Compound; Space group; Case; Functional; Result
cubic BiPdSb; P213, No. 198; Sb-121 Moessbauer spectrometry; r2SCAN; "antimony isomer shift referenced to InSb -1.13 mm/s; antimony nuclear quadrupole coupling e²Qq -1.16 mm/s; zz component of the Sb electric-field-gradient tensor in its principal axis system 2.64 ×10²¹ V/m²; η_Q(Sb) 0.00"
monoclinic Ca2Pt6Sb; C2/m, No. 12; Sb-121 Moessbauer spectrometry; r2SCAN; "antimony isomer shift referenced to InSb 2.99 mm/s; antimony nuclear quadrupole coupling e²Qq 4.39 mm/s; zz component of the Sb electric-field-gradient tensor in its principal axis system -10.0 ×10²¹ V/m²; η_Q(Sb) 0.29"
cubic La7Sb; Fm-3m, No. 225; Sb-121 Moessbauer spectrometry; r2SCAN; "antimony isomer shift referenced to InSb 1.39 mm/s; antimony nuclear quadrupole coupling e²Qq 0.00 mm/s"
tetragonal LaPt3Sb; I4mm, No. 107; Sb-121 Moessbauer spectrometry; r2SCAN; "antimony isomer shift referenced to InSb 2.17 mm/s; antimony nuclear quadrupole coupling e²Qq 1.82 mm/s; zz component of the Sb electric-field-gradient tensor in its principal axis system -4.15 ×10²¹ V/m²; η_Q(Sb) 0.00"